Simulation summary

sodium silver sulfide NaAgS in F4̄3m by mBEEF => conventional cell volume 249.9 Å³, number of atoms in the cell 12
TlGaSSe in R3m by MACE-MPA-0+D3(BJ) (machine-learned potential) => cell volume V (hexagonal axes, 24 atoms) 623.1 Å³, volume per atom 25.96 Å³
mercury tin selenide HgSn₄Se₅ in I4/m by DFT-LDA => unit cell volume (20 atoms) 498.7 Å³, volume per atom 24.93 Å³
monoclinic Ga2S3 in Cc by r²SCAN => unit cell volume (20 atoms) 439.4 Å³, volume per atom 21.97 Å³
TaTiMo₂ intermetallic in C2/m by HSE => conventional cell volume (Z = 2) 129.3 Å³
CaCr₄Au intermetallic in P2₁/m by GGA-PBE => volume of the conventional unit cell 196.6 Å³, number of formula units Z 2
TiNiSi4 in R-3m by PET-OMat-S (machine-learned potential) => volume of the unit cell (hexagonal axes) 267.1 Å³, number of formula units Z 3
NaSmP₂S₆ in P2₁/c by HSE => unit cell volume (Z = 4) 904.0 Å³
lanthanum lutetium arsenide La₅LuAs₆ in C2/m by GGA-PBEsol => volume of the unit cell (Z = 2) 659.0 Å³
Cs₄AsP₅ in Cm by vdW-DF3-opt1 => unit cell volume 696.9 Å³, number of formula units Z 2
Sn(SO₄)₂ in P2₁/c by HSE => unit cell volume 294.1 Å³, number of atoms in the cell 22
rock-salt TaC in Fm-3m by HSE => cell volume V 87.68 Å³, number of atoms in the cell 8, volume per atom 10.96 Å³
manganese zinc antimonide MnZnSb in R3m by r²SCAN => unit cell volume (hexagonal axes) 183.8 Å³, number of atoms in the cell 9, volume per atom 20.42 Å³
sodium silver niobium oxide Na₅Ag₂Nb₄O₈ in P3̄m1 by r²SCAN => cell volume (19 atoms) 231.6 Å³
zinc oxide ZnO in R3̄ by HSE => unit cell volume (hexagonal axes) 487.8 Å³, number of atoms in the cell 36
lithium silver technetium fluoride LiAgTcF₆ in P3̄1c by r²SCAN => unit-cell volume (Z = 2) 247.7 Å³